DFT results

Formula	Symmetry	Case	Functional	Result	experiment
Nb2B	Pnnm	-	PBEsol+DMFT	electronic heat capacity coefficient γ 5.874 mJ/(mol K²)	-
MoZn13	No. 12	-	r²SCAN	energy above hull 22 meV/atom; cohesive energy 1.77 eV/atom; states at Fermi level 0.22 per eV per atom; unenhanced Sommerfeld coefficient 7.1 mJ/(mol K²); density 7.48 g/cm³	-
VFe5Al4	No. 123	-	PBEsol+DMFT	electronic heat capacity coefficient γ 40.75 mJ/(mol K²)	-
Mg2Ni3As	No. 166	-	PBEsol+DMFT	electronic heat capacity coefficient γ 10.152 mJ/(mol K²)	-
Co4Ni3Pd	No. 187	-	PBEsol+DMFT	electronic heat capacity coefficient γ 169.12 mJ/(mol K²)	-
Ca2RhAgN	No. 123	-	PBEsol+DMFT	electronic heat capacity coefficient γ 4.905 mJ/(mol K²)	-
CaPtGaSn	No. 12	-	r²SCAN	energy above hull 10 meV/atom; cohesive energy 4.29 eV/atom; states at Fermi level 0.29 per eV per atom; unenhanced Sommerfeld coefficient 2.72 mJ/(mol K²); density 8.43 g/cm³; formation energy with spin-orbit coupling -0.806 eV/atom	-
Ac2PuTe3	No. 71	-	r2SCAN+rVV10	energy above hull 0.0 meV/atom; cohesive energy 4.81 eV/atom; states at Fermi level 0.59 per eV per atom; unenhanced Sommerfeld coefficient 8.34 mJ/(mol K²); density 8.45 g/cm³; formation energy with spin-orbit coupling -1.614 eV/atom	-
PdPt2Au	No. 51	-	PET-OMat, harmonic, on a structure that the potential relaxed and DFT didn't	ratio of the lowest phonon gap's upper edge to its lower (1 if there is no gap) by a learned potential 1; zero-point energy by a learned potential 20.7 meV per atom; vibrational entropy at 298 K by a learned potential 170.8 J/(mol K)	-
TaPd	P4/nmm	-	PBEsol+DMFT	electronic heat capacity coefficient γ 2.314 mJ/(mol K²)	-
CrB2	No. 166	-	PBEsol+DMFT	electronic heat capacity coefficient γ 3.528 mJ/(mol K²)	CrB2 (P6/mmm): Sommerfeld coefficient = 13.59 mJ/(mol K²)
TlRe2O2F6	No. 12	-	r²SCAN	energy above hull 26 meV/atom; cohesive energy 4.67 eV/atom; states at Fermi level 0.22 per eV per atom; unenhanced Sommerfeld coefficient 5.7 mJ/(mol K²); density 7.51 g/cm³; formation energy with spin-orbit coupling -2.087 eV/atom	-
ScCu7O12	No. 204	ε_biax = -1.5% in the (110) plane	PBEsol+DMFT	electronic heat capacity coefficient γ 25.64 mJ/(mol K²)	-
Pr2Cd3Sb4	Pc	-	a learned potential, harmonic, at constant volume, without any electrons' part, on a structure that the potential relaxed and DFT didn't	harmonic heat capacity at 298 K by a learned potential 218.7 J/(mol K)	-
VH	Cccm	-	r²SCAN	lowest optical phonon at the zone centre (negative if imaginary) 176.9 cm⁻¹; mean linear thermal expansion coefficient at 300 K 5.659 10⁻⁶/K; mean Grüneisen parameter at 300 K 1.249; heat capacity at constant pressure at 300 K 24.88 J/(mol K); entropy at 298.15 K 26.44 J/(mol K)	-
Sr2EuCu2GaO7	No. 46	-	r²SCAN	vibrational entropy (50 K) 22 J/(mol K); vibrational entropy (100 K) 83 J/(mol K); vibrational entropy (200 K) 208 J/(mol K); vibrational entropy (298 K) 308 J/(mol K); vibrational entropy (600 K) 512 J/(mol K); vibrational entropy (1000 K) 672 J/(mol K)	-